Calculated properties

The (0001) surface of Mg2Sc3Pd4 (P-3m1) (8.7 Å film) was studied in HISS, where its average DOS within approximately ±0.2 eV of the Fermi level equals 0.524 states/eV per atom. As vacancy in Hg2Ge2AsP3 (C2) (in the growth that favours it most) was studied in r2SCAN with HSE06 band edges, where its energy of formation for net charge +3 with the electron chemical potential at the VBM equals 1.94 eV, its energy of formation for net charge 0 with the electron chemical potential at the VBM equals 1.63 eV and its energy of formation for net charge -1 with the electron chemical potential at the VBM equals 1.64 eV. monoclinic HfGd₂O₅ (C2/c, no. 15) was studied in DFT (r2SCAN), where its atomic volume equals 14.5 A^3/atom. rhombohedral Au₂AgBa (R3̄m, no. 166) was studied in DFT (r2SCAN), where its R(450 nm) equals 39 %, its R(550 nm) equals 52 %, its R(633 nm) equals 59 % and its R(650 nm) equals 59 %.